Calculated properties

With r2SCAN, we obtain for KCu2NbSe4 (Ama2, orthorhombic) a unit cell volume of 836.5 Å³, a number of atoms in the cell of 32 and a volume per atom of 26.14 Å³.
Calculations on La3Cu2Cd4 (C2/m) with HSE12 yield a unit cell volume (18 atoms) of 457.0 Å³.